First-principles data

Task: estimate the r²SCAN result for MoMn$_4$Ru in F-43m, no. 216.
Answer: plasma frequency 1.83 eV, √⟨v_F²⟩ 1.29 ×10⁵ m/s and ρλ 20.5 ×10⁻¹⁶ Ω m²

Task: estimate the HSE06 result for Ca on Si's site in amorphous SiO2 (remark: this method missed its lab check; a learned potential made the glass; HSE06 spreads holes too much in silica; only 2 of 6 sites gave a value).
Answer: standard deviation of the site distribution of vertical levels for the 0 to -1 transition, referenced to the valence band top 0.11 eV